Calculated properties

r2SCAN meta-GGA predicts that Sc4FeCu (P4/mmm) has a formation energy of 0.0 eV per atom.
SOGGA predicts that AuZrF6 (Fm-3m, #225) has a formation energy of -2.5 eV per atom.
r2SCAN+rVV10 predicts that SnHg2GeAs4 (I-4, #82) has a formation energy of 0.0 eV per atom.
r2SCAN meta-GGA predicts that ZnGeTeO6 (P312) has a formation energy of -1.4 eV per atom.
r2SCAN+U gives PuIn2TlI6 (R3, #146) a formation energy of -0.9 eV per atom.
r2SCAN+rVV10 gives Zn4As2Se (P3m1) a formation energy of -0.3 eV per atom.
In the lab, MoMgO4 (C2/m) shows a formation enthalpy of -1401.2 kJ/mol (298 K). r2SCAN+D3(BJ) predicts that wolframite-type MoMgO4 has a formation energy of -2.5 eV per atom.
r2SCAN+D3 predicts that Cs2AgSbCl6 double perovskite (Fm-3m) has a formation energy of -1.6 eV per atom.
r2SCAN meta-GGA gives L12 Pd3V a formation energy of -0.3 eV per atom.
PET-MAD-S 1.6 (machine-learned potential) gives La4Si3 (I-43d, #220) a formation energy of -0.8 eV per atom.
r2SCAN+U predicts that CrCoF5 (Immm, #71) has a formation energy of -2.7 eV per atom.
r2SCAN+rVV10 gives CaC2S2O6F6 (R-3, #148) a formation energy of -1.9 eV per atom.
r2SCAN meta-GGA gives Ta2W3N5 (P-6m2) a formation energy of -0.6 eV per atom.
r2SCAN+U predicts that W3Ba2O10 (C2/m, #12) has a formation energy of -2.6 eV per atom.
r2SCAN meta-GGA predicts that a random alloy of Cu0.625Mg0.375WO4 (P2/c, #13) (remark: The cell didn't keep the structure that is given, since it was strained by 5%, so its values are those of a distorted form) has a formation energy of -2.1 eV per atom.
PET-OMat-S (machine-learned potential) gives Au2BaSiS3Se (C2, #5) (C2-type order, 40% pairs of dissimilar atoms) a formation energy of -0.8 eV per atom.
r2SCAN+rVV10 gives ordered Sn3Te0.5Se1.5 (Amm2, #38) a formation energy of -0.1 eV per atom.
vdW-DF-C09 predicts that Ba4PCl5 (Immm, #71) has a formation energy of -2.5 eV per atom.
r2SCAN meta-GGA predicts that Ga2Cu2Sr (P4/nmm, #129) has a formation energy of -0.3 eV per atom.
r2SCAN+rVV10 gives AcHIBr (R3m, #160) a formation energy of -1.7 eV per atom.
r2SCAN meta-GGA predicts that In2AlP3 (I-4m2) has a formation energy of -0.5 eV per atom.
r2SCAN meta-GGA gives AuCoLa4 (C2/c, #15) a formation energy of -0.3 eV per atom.
RPA@PBEsol gives AuLi3 (Pm-3m) (remark: doubtful: it includes the strain energy of another functional's geometry) a formation energy of -0.3 eV per atom.
PET-OMat-S+D3(BJ) (machine-learned potential) gives SbAs3Se6 (P21/m, #11) a formation energy of -0.1 eV per atom.
r2SCAN+rVV10 gives LaSb3Te6 (P21/m, #11) a formation energy of -0.5 eV per atom.
PET-OMat (a learned potential that was trained on PBE), at its own relaxed structure and not DFT's gives Zr5Ge3 (P63/mcm, #193) a formation energy of -0.8 eV per atom.
TM gives TaZrO4F (P2221, #17) a formation energy of -3.2 eV per atom.
HSE06 hybrid DFT predicts that AlPd3 (P63/mmc, #194) has a formation energy of -0.8 eV per atom.
r2SCAN meta-GGA gives CuY2 (C2/m, #12) a formation energy of -0.1 eV per atom.
revPBE+D3 gives C15 Zn2Hf a formation energy of -0.2 eV per atom.
r2SCAN meta-GGA predicts that In2Rh2La (P4/nmm, #129) has a formation energy of -0.6 eV per atom.
r2SCAN+rVV10 gives SnCs5As3 (Pnma, #62) a formation energy of -0.6 eV per atom.